Calculated properties

crystal & symmetry & theory & result \\
\hline
Ga$_3$AgY & I-4m2, No. 119 & DFT (r2SCAN) & electric field gradient V$_{zz}$ at Y 3.32 ×10²¹ V/m²; EFG asymmetry (Y) 0.00; electric field gradient V$_{zz}$ at Ag -5.68 ×10²¹ V/m²; EFG asymmetry (Ag) 0.00 \\
Sr2MnGe2O7 & P-421m & r2SCAN+U & electric field gradient V$_{zz}$ at Sr -6.97 ×10²¹ V/m²; EFG asymmetry (Sr) 0.35; Sr quadrupolar coupling constant C$_Q$ (absolute value) 51.4 MHz; frequency of the uppermost Sr NQR line 8.48 MHz; electric field gradient V$_{zz}$ at Mn 1.81 ×10²¹ V/m²; EFG asymmetry (Mn) 0.00 \\
NaMnNpBr6 & P-31c & r2SCAN+U & electric field gradient V$_{zz}$ at Na -0.023 ×10²¹ V/m²; EFG asymmetry (Na) 0.00; Na quadrupolar coupling constant C$_Q$ (absolute value) 0.057 MHz; frequency of the uppermost Na NQR line 0.028 MHz; electric field gradient V$_{zz}$ at Mn -0.017 ×10²¹ V/m²; EFG asymmetry (Mn) 0.00 \\
IrNi$_3$Mg$_2$ & P6$_3$/mmc, No. 194 & DFT (r2SCAN) & electric field gradient V$_{zz}$ at Mg 0.56 ×10²¹ V/m²; EFG asymmetry (Mg) 0.00; Mg quadrupolar coupling constant C$_Q$ (absolute value) 2.68 MHz; frequency of the uppermost Mg NQR line 0.803 MHz; electric field gradient V$_{zz}$ at Ni 1.02 ×10²¹ V/m² \\
C$_{20}$H$_{13}$ClN$_2$O$_3$S & P-1, No. 2 & r2SCAN+rVV10 & electric field gradient V$_{zz}$ at S -27.3 ×10²¹ V/m²; EFG asymmetry (S) 0.61; S quadrupolar coupling constant C$_Q$ (absolute value) 45.9 MHz; frequency of the uppermost S NQR line 24.3 MHz; electric field gradient V$_{zz}$ at Cl 35.8 ×10²¹ V/m²; EFG asymmetry (Cl) 0.15 \\
GaPdBa & Pbcm, No. 57 & DFT (r2SCAN) & electric field gradient V$_{zz}$ at Ba -11.6 ×10²¹ V/m²; EFG asymmetry (Ba) 0.06; Ba quadrupolar coupling constant C$_Q$ (absolute value) 66.4 MHz; frequency of the uppermost Ba NQR line 33.2 MHz; electric field gradient V$_{zz}$ at Pd 10.1 ×10²¹ V/m²; EFG asymmetry (Pd) 0.25 \\
orthorhombic RuSrO$_3$ & - & DFT (r2SCAN) & electric field gradient V$_{zz}$ at Sr -3.80 ×10²¹ V/m²; EFG asymmetry (Sr) 0.96; Sr quadrupolar coupling constant C$_Q$ (absolute value) 28.1 MHz; frequency of the uppermost Sr NQR line 4.30 MHz \\
Fe$_6$HfGe$_6$ & Immm, No. 71 & DFT (r2SCAN) & electric field gradient V$_{zz}$ at Hf -8.70 ×10²¹ V/m²; EFG asymmetry (Hf) 0.16; Hf quadrupolar coupling constant C$_Q$ (absolute value) 709 MHz; frequency of the uppermost Hf NQR line 152 MHz \\
Na2GeSe3 & P21/c & r2SCAN+rVV10 & electric field gradient V$_{zz}$ at Ge 6.53 ×10²¹ V/m²; EFG asymmetry (Ge) 0.88; Ge quadrupolar coupling constant C$_Q$ (absolute value) 30.9 MHz; frequency of the uppermost Ge NQR line 4.81 MHz \\
Al2WO6 & P42/mnm & DFT (r2SCAN) & electric field gradient V$_{zz}$ at Al 0.29 ×10²¹ V/m²; EFG asymmetry (Al) 0.64; Al quadrupolar coupling constant C$_Q$ (absolute value) 1.04 MHz; frequency of the uppermost Al NQR line 0.292 MHz; electric field gradient V$_{zz}$ at W -12.4 ×10²¹ V/m²; EFG asymmetry (W) 0.75 \\
Sc4MnZn3 & P4/mmm & DFT (r2SCAN) & electric field gradient V$_{zz}$ at Mn 1.47 ×10²¹ V/m²; EFG asymmetry (Mn) 0.00; Mn quadrupolar coupling constant C$_Q$ (absolute value) 11.7 MHz; frequency of the uppermost Mn NQR line 3.51 MHz \\
ScNiRhSi2 & I-4m2 & DFT (r2SCAN) & electric field gradient V$_{zz}$ at Sc 0.22 ×10²¹ V/m²; EFG asymmetry (Sc) 0.00; Sc quadrupolar coupling constant C$_Q$ (absolute value) 1.17 MHz; frequency of the uppermost Sc NQR line 0.251 MHz; electric field gradient V$_{zz}$ at Ni 0.57 ×10²¹ V/m²; EFG asymmetry (Ni) 0.00 \\
PtMnPbO$_6$ & P-31c, No. 163 & DFT (r2SCAN) & electric field gradient V$_{zz}$ at Pb -4.96 ×10²¹ V/m²; EFG asymmetry (Pb) 0.04; electric field gradient V$_{zz}$ at Mn 0.33 ×10²¹ V/m²; EFG asymmetry (Mn) 0.11; Mn quadrupolar coupling constant C$_Q$ (absolute value) 2.66 MHz; frequency of the uppermost Mn NQR line 0.795 MHz \\
SnVZr & I4/mmm, No. 139 & DFT (r2SCAN) & electric field gradient V$_{zz}$ at Zr -3.38 ×10²¹ V/m²; EFG asymmetry (Zr) 0.00; Zr quadrupolar coupling constant C$_Q$ (absolute value) 14.4 MHz; frequency of the uppermost Zr NQR line 4.31 MHz; electric field gradient V$_{zz}$ at V -0.52 ×10²¹ V/m²; EFG asymmetry (V) 0.11 \\
ScLiK$_2$Br$_6$ & Fm-3m, No. 225 & r2SCAN+rVV10 & electric field gradient V$_{zz}$ at K 0.00 ×10²¹ V/m²; electric field gradient V$_{zz}$ at Li 0.00 ×10²¹ V/m²; electric field gradient V$_{zz}$ at Sc 0.00 ×10²¹ V/m²; electric field gradient V$_{zz}$ at Br 12.4 ×10²¹ V/m²; EFG asymmetry (Br) 0.00; Br quadrupolar coupling constant C$_Q$ (absolute value) 92.9 MHz \\
Al$_9$Mg$_4$CuSi$_9$O$_{36}$ & P2, No. 3 & DFT (r2SCAN) & electric field gradient V$_{zz}$ at Cu 7.19 ×10²¹ V/m²; EFG asymmetry (Cu) 0.24; Cu quadrupolar coupling constant C$_Q$ (absolute value) 38.2 MHz; frequency of the uppermost Cu NQR line 19.3 MHz \\